Calculated properties

Formula; Space group; Method; Result
triclinic C₃₀H₂₆MnN₄O₄S₂; P1̄; r2SCAN+rVV10; "average Bader volume of N 16.1 Å3; average Bader volume of H 6.3 Å3; average Bader volume of Mn 10.4 Å3; average Bader volume of C 10.1 Å3; average Bader volume of O 14.3 Å3; average Bader volume of S 32.2 Å3"
monoclinic V₃CrRh; C2/m; DFT (r2SCAN); "average Bader volume of V 11.3 Å3; average Bader volume of Cr 13.3 Å3; average Bader volume of Rh 18.3 Å3"